crystal, symmetry, method, remark, result
ScGaAl2O6, C2/c, DFT-r2SCAN, -, lattice vibrational entropy at 50 K 4 J/(mol K); lattice vibrational entropy at 100 K 25 J/(mol K); lattice vibrational entropy at 200 K 86 J/(mol K); lattice vibrational entropy at 298 K 145 J/(mol K); lattice vibrational entropy at 600 K 287 J/(mol K); lattice vibrational entropy at 1000 K 406 J/(mol K)
Ga3 La7, "P6₃mc, No. 186", DFT-r2SCAN, -, E_above_hull 31 meV atom⁻¹; cohesive energy of the solid 4.02 eV per atom; density of states at the Fermi level 0.83 per eV per atom; γ_band 19.5 mJ/(mol K²); mass density 5.98 g cm⁻³
Co2NiPt, Pmm2, DFT-r2SCAN, -, E_above_hull 72 meV atom⁻¹; cohesive energy of the solid 4.99 eV per atom; density of states at the Fermi level 0.89 per eV per atom; γ_band 8.36 mJ/(mol K²); mass density 12.81 g cm⁻³; heat of formation with spin-orbit effects included -0.041 eV per atom
C6 N6 Ni1 Pt1, "Fm3̄m, No. 225", DFT-r2SCAN, -, molar heat capacity at constant volume at 50 K 41 J/(mol K); molar heat capacity at constant volume at 100 K 101 J/(mol K); molar heat capacity at constant volume at 200 K 195 J/(mol K); molar heat capacity at constant volume at 298 K 241 J/(mol K); molar heat capacity at constant volume at 600 K 288 J/(mol K); molar heat capacity at constant volume at 1000 K 315 J/(mol K)
Ge3 Hf1 O8, "P2/m, No. 10", DFT-PBEsol, -, wavenumber of the lowest-lying optical phonon at the Brillouin zone centre (negative if imaginary) 111.0 cm-1; average linear CTE at 300 K 4.379 ppm/K; mean Gruneisen parameter ⟨γ⟩ (300 K) 1.007; CP(T = 300 K) 217.7 J/(mol K); absolute entropy at 298.15 K 197.2 J/(mol K)
Au₇Ga₂ with 1/6 of the Ga sublattice occupied by Pb, -, DFT-r2SCAN, it fails the test of stability, volume change vs. the unreacted elements -3.64 %; enthalpy of formation -0.0545 eV/atom; energy above competing phases 0.0333 eV/atom
Br7 Cl1 Sc3, "Cm, No. 8", r2SCAN+rVV10, -, E_above_hull 19 meV atom⁻¹; cohesive energy of the solid 4.17 eV per atom; density of states at the Fermi level 0.40 per eV per atom; γ_band 10.3 mJ/(mol K²); mass density 3.91 g cm⁻³
Be1 S2 Zn1, "Pna2₁, No. 33", "a learned potential, harmonic, on a structure that the potential relaxed and DFT didn't", -, "ω_upper/ω_lower of the lowest phonon gap (MLIP, 1 if none) 1.24; MLIP zero-point energy E_ZPE 58.1 meV atom⁻¹; S_vib (298 K, MLIP) 86.4 J/(mol K)"
Sc4As3Te, Cmmm, DFT-r2SCAN, -, lattice vibrational entropy at 50 K 19.2 J/(mol K); lattice vibrational entropy at 100 K 77.6 J/(mol K); lattice vibrational entropy at 200 K 182.4 J/(mol K); lattice vibrational entropy at 298 K 255.2 J/(mol K); lattice vibrational entropy at 600 K 389.6 J/(mol K); lattice vibrational entropy at 1000 K 491.2 J/(mol K)
Ta2NiRuSn2, I-42d, DFT-r2SCAN, -, molar heat capacity at constant volume at 50 K 38.4 J/(mol K); molar heat capacity at constant volume at 100 K 93.6 J/(mol K); molar heat capacity at constant volume at 200 K 130.8 J/(mol K); molar heat capacity at constant volume at 298 K 141.0 J/(mol K); molar heat capacity at constant volume at 600 K 147.6 J/(mol K); molar heat capacity at constant volume at 1000 K 148.8 J/(mol K)
non-crystalline Ge₂₄.₇Ga₆.₁Ta₃O₆₆.₂, -, r2SCAN+rVV10, a learned potential made the glass, vibrational entropy (300 K) 2.37 k_B per atom; zero-point vibrational energy (ZPVE) 77.0 meV atom⁻¹
Ba6 Pt1 Sb2, "P6̄2m, No. 189", r2SCAN+rVV10, -, E_above_hull 94 meV atom⁻¹; cohesive energy of the solid 3.67 eV per atom; density of states at the Fermi level 0.89 per eV per atom; γ_band 18.81 mJ/(mol K²); mass density 5.98 g cm⁻³; heat of formation with spin-orbit effects included -0.880 eV per atom
Cl1 Cs2 Se2, "C2/m, No. 12", r2SCAN+rVV10, -, E_above_hull 106 meV atom⁻¹; cohesive energy of the solid 3.00 eV per atom; density of states at the Fermi level 0.018 per eV per atom; γ_band 0.20 mJ/(mol K²); mass density 3.86 g cm⁻³
Ca8 Mg2 Pd1, "C2/m, No. 12", DFT-r2SCAN, -, E_above_hull 56 meV atom⁻¹; cohesive energy of the solid 2.33 eV per atom; density of states at the Fermi level 1.00 per eV per atom; γ_band 25.9 mJ/(mol K²); mass density 2.08 g cm⁻³
As1 Cu1 In1 O5, "Pnma, No. 62", "PET-OMat, harmonic, at constant volume, on a structure that the potential relaxed and DFT didn't", -, MLIP harmonic CV(298 K) 154.4 J/(mol K)
Cr2 Mn1 N1 Sn1, "P4/mmm, No. 123", DFT-r2SCAN, -, E_above_hull 84 meV atom⁻¹; cohesive energy of the solid 3.93 eV per atom; density of states at the Fermi level 0.41 per eV per atom; γ_band 4.80 mJ/(mol K²); mass density 6.97 g cm⁻³; heat of formation with spin-orbit effects included -0.281 eV per atom